BaTiTeO6 (space group Pnma) / r2SCAN meta-GGA / total magnetic moment per atom 0.00 μB/atom
Sb3 Se1 Sn4 (space group Cmmm) / r2SCAN+rVV10 (remark: metallic, and in good metals electrons carry most of the heat) / bulk-to-shear modulus ratio 2.05 / P-wave velocity V_P 3.79 km/s / sound velocity v_T (shear mode) 2.06 km/s / mean sound speed 2.30 km/s / Debye temperature (Θ_D) 226 K / lower limit of lattice thermal conductivity 0.48 W/(m K)
Ca1 Ni2 P2 (space group P4/nmm) / r2SCAN meta-GGA / K_0 126 GPa
Ge3 Os1 Y1 (space group I4mm) / OFR2 / mean atomic volume 19.0 Å³/atom
cubic Laves phase GdIr2 / LAK / spin magnetic moment μ_S on the gadolinium atom 7.14 Bohr magnetons
Dy1 Li1 O2 (space group P2_1/c) / r2SCAN meta-GGA / stiffness matrix element C46 0.0 GPa
Cd1 Pb2 Sn1 Te4 (space group P4mm), Cl-on-Te substitution (next to 1 Cd, 1 Pb and 4 Sn), substituted fraction x = 1/16 / GGA-PBEsol / mean density of states in a window of roughly ±0.4 eV centred on E_F 0.141 states/eV per atom
orthorhombic BeSiN2(010)/cubic Ge(111) junction / r2SCAN+rVV10 with HSE06 band edges / valence band offset E_v(BeSiN2) − E_v(Ge) -2.80 eV / conduction band offset E_c(BeSiN2) − E_c(Ge) 3.03 eV
Cu1 Se2 Y1 (space group P2/m), Fe-on-Cu substitution / r2SCAN with HSE06 band edges / number of unpaired electrons in the +2 charge state 5 / number of unpaired electrons in the +1 charge state 4 / number of unpaired electrons in the 0 charge state 3
Mn4(C2O4)(PO4)2·2H2O (space group P2_1/c) / r2SCAN+U+rVV10 / formation energy from the elements -1.87 eV atom⁻¹
B1 S4 Sb1 Sn1 (space group P2_1) / r2SCAN+rVV10 and r2SCAN / frequency ω of the strongest infrared-active mode 857 cm^-1 / band strength A of the most intense IR absorption 931 km/mol / sum of IR intensities 3127 km/mol / frequency of the highest polar LO mode 915 cm^-1
LiSm2YTe5 (space group Immm) / r2SCAN meta-GGA (remark: 4f moments left out) / total magnetic moment per atom 0.00 μB/atom
Ba1 In1 Sn1 Sr1 (space group Amm2) / r2SCAN meta-GGA / R(450 nm) 48 % / R(550 nm) 45 % / R(633 nm) 43 % / R(650 nm) 42 %
Al3 Ni1 W2 (space group R-3m), -4.5% [0001] uniaxial strain / r2SCAN meta-GGA / lowest zone-center optical phonon frequency (negative if imaginary) 123.6 cm^-1
As1 Ga3 In1 Sb3 (space group Pmm2) / HSE06 hybrid DFT / calculated min. direct gap 0.225 eV
Pd3Ag5 (space group Cmmm) / r2SCAN meta-GGA / K_0 130 GPa